Cu2AlBSe4 (I-4), +3% uniaxial strain along [001], other dimensions held by HSEsol → calculated lowest direct band-gap energy E_dir 2.544 eV, total energy per atom referenced to zero strain 6.401 meV atom⁻¹, uniaxial stress (+ tensile, − compressive) 3.593 GPa